DFT results

Compound	Space group	System	Method	Result
As₄BeCdSi₂	I4̄	-	r2SCAN, harmonic	upper edge divided by lower edge of the lowest-frequency gap in the r2SCAN phonon spectrum (set to 1 without a gap) 1.42; zero-point energy (ZPE) calculated with r2SCAN 44.9 meV per atom; harmonic vibrational entropy at 298 K from r2SCAN 221.6 J/(mol K)
Pd₂Ta	I4/mmm	-	r2SCAN, harmonic	upper edge divided by lower edge of the lowest-frequency gap in the r2SCAN phonon spectrum (set to 1 without a gap) 1.06; zero-point energy (ZPE) calculated with r2SCAN 24.8 meV per atom; harmonic vibrational entropy at 298 K from r2SCAN 114.6 J/(mol K)
double perovskite BiCs₂F₆Na	-	element: F	r2SCAN, harmonic	upper edge divided by lower edge of the lowest-frequency gap in the r2SCAN phonon spectrum (set to 1 without a gap) 1.15; zero-point energy (ZPE) calculated with r2SCAN 29.2 meV per atom; harmonic vibrational entropy at 298 K from r2SCAN 385 J/(mol K); centroid of the r2SCAN partial phonon DOS of F 191 cm⁻¹; F-sublattice mean force constant at the r2SCAN level 56 N/m; r2SCAN rms vibrational amplitude of F per Cartesian direction at 0 K 0.0815 Å
Nb2CuSi2	P4/mbm	element: Cu	r2SCAN, harmonic	upper edge divided by lower edge of the lowest-frequency gap in the r2SCAN phonon spectrum (set to 1 without a gap) 1.13; zero-point energy (ZPE) calculated with r2SCAN 42.9 meV per atom; harmonic vibrational entropy at 298 K from r2SCAN 136.0 J/(mol K); average vibrational frequency of Cu (r2SCAN) 144 cm⁻¹; Cu-sublattice mean force constant at the r2SCAN level 84 N/m; r2SCAN rms vibrational amplitude of Cu per Cartesian direction at 0 K 0.0446 Å
BaCuInS₃	Cmcm	-	r2SCAN, harmonic	upper edge divided by lower edge of the lowest-frequency gap in the r2SCAN phonon spectrum (set to 1 without a gap) 1; zero-point energy (ZPE) calculated with r2SCAN 28.8 meV per atom; harmonic vibrational entropy at 298 K from r2SCAN 220.8 J/(mol K)
Al₂GaMn	I4/mmm	-	r2SCAN, harmonic	upper edge divided by lower edge of the lowest-frequency gap in the r2SCAN phonon spectrum (set to 1 without a gap) 1; zero-point energy (ZPE) calculated with r2SCAN 39.0 meV per atom; harmonic vibrational entropy at 298 K from r2SCAN 111.2 J/(mol K)
Ba₂O₇SrTi₂	Fmm2	-	r2SCAN, harmonic	upper edge divided by lower edge of the lowest-frequency gap in the r2SCAN phonon spectrum (set to 1 without a gap) 1.02; zero-point energy (ZPE) calculated with r2SCAN 55.2 meV per atom; harmonic vibrational entropy at 298 K from r2SCAN 280 J/(mol K)
AlRe₄Ti₅	P4/mmm	-	r2SCAN, harmonic	upper edge divided by lower edge of the lowest-frequency gap in the r2SCAN phonon spectrum (set to 1 without a gap) 1; zero-point energy (ZPE) calculated with r2SCAN 39.1 meV per atom; harmonic vibrational entropy at 298 K from r2SCAN 280 J/(mol K)
NaO₁₂Sr₅Zn₆	P2₁	-	r2SCAN, harmonic	upper edge divided by lower edge of the lowest-frequency gap in the r2SCAN phonon spectrum (set to 1 without a gap) 1.02; zero-point energy (ZPE) calculated with r2SCAN 48.8 meV per atom; harmonic vibrational entropy at 298 K from r2SCAN 607 J/(mol K)
CaHfSb₂	R3̄m	-	r2SCAN, harmonic	upper edge divided by lower edge of the lowest-frequency gap in the r2SCAN phonon spectrum (set to 1 without a gap) 1; zero-point energy (ZPE) calculated with r2SCAN 23.0 meV per atom; harmonic vibrational entropy at 298 K from r2SCAN 161.2 J/(mol K)
LiMg₂N₇Si₄	P2₁	-	r2SCAN, harmonic	upper edge divided by lower edge of the lowest-frequency gap in the r2SCAN phonon spectrum (set to 1 without a gap) 1; zero-point energy (ZPE) calculated with r2SCAN 102.2 meV per atom; harmonic vibrational entropy at 298 K from r2SCAN 144 J/(mol K)
AlN₁₂Sc₄Y₇	Pm	-	r2SCAN, harmonic	upper edge divided by lower edge of the lowest-frequency gap in the r2SCAN phonon spectrum (set to 1 without a gap) 1; zero-point energy (ZPE) calculated with r2SCAN 61.2 meV per atom; harmonic vibrational entropy at 298 K from r2SCAN 461 J/(mol K)